DFT results

* antiperovskite Fe3SnC (110) surface (Pm-3m), terminated by half a layer of Fe over FeSnC: r2SCAN meta-GGA E_vac − EF 4.30 eV
* tetragonal ScNbGe (001) surface (I4/mmm), 7.4 Å film: HSE12 E_vac − EF 2.81 eV
* NbS2 (I4/m), (100) surface: GGA-PBEsol E_vac − EF 5.38 eV
* tetragonal NdCu4Al8 (100) surface (I4/mmm), terminated by Al over Al and 4 Cu: r2SCAN meta-GGA E_vac − EF 4.41 eV
* Li2PtIn (F-43m), (100) surface, ending in LiIn over LiPt: r2SCAN meta-GGA E_vac − EF 3.48 eV
* tetragonal Co5GaAl4 (110) surface (P4/mmm), 6.0 Å film: r2SCAN meta-GGA E_vac − EF 4.88 eV
* Pt5In, (010) film, about 12 Å thick, with Ag for the outermost Pt: HSE06 hybrid DFT (remark: doubtful) E_vac − EF 4.04 eV
* orthorhombic CaLa3Ga4 (001) surface (Pmmn), another cut: r2SCAN+rVV10 E_vac − EF 2.56 eV
* orthorhombic Nb4V2Si5 (211) surface (Ibam): r2SCAN meta-GGA E_vac − EF 4.04 eV
* RuIrO4 (I41md), (110) surface, 4.5 Å film: HSE06 hybrid DFT E_vac − EF 6.05 eV
* monoclinic MnZnSb (111) surface (P2_1/m): r2SCAN meta-GGA E_vac − EF 4.40 eV
* orthorhombic Y3InTe2 (103) surface (Immm): r2SCAN+rVV10 E_vac − EF 3.55 eV